Computed values

compound  space group  theory  ratio of POP to total scattering rate for holes in the pristine crystal at T = 600 K [%]  best-to-worst-axis S²σ ratio at 600 K from AMSET, at the hole concentration that maximises the best-axis S²σ  maximum p-type power factor along the best axis at 600 K from AMSET [μW/(cm K²)]  AMSET electrical conductivity at 600 K for a hole concentration of 10¹⁹ cm⁻³ [S/cm]  hole drift mobility μ computed using AMSET at a carrier density of 10¹⁹ cm⁻³ and 600 K [cm²/Vs]
MgZrN2  I41/amd  AMSET without the carriers' screening of phonons (r2SCAN's bands fitted to HSE06's, with spin-orbit coupling)  98  1.9  14.1  28  18
triclinic ZrSr4N4  P-1  AMSET without the carriers' screening of phonons (r2SCAN's bands fitted to HSE06's, with spin-orbit coupling)  96  3.8  2.6  2  1